Simulation summary

Calculations on holes in CaSO4 (P6222) with r²SCAN+SOC yield a S at carrier concentration 1e+18 cm⁻³ and T = 600 K of 759 μV/K, a S at carrier concentration 1e+19 cm⁻³ and T = 600 K of 561 μV/K, a S at carrier concentration 1e+20 cm⁻³ and T = 600 K of 364 μV/K and a S at carrier concentration 1e+21 cm⁻³ and T = 600 K of 173 μV/K.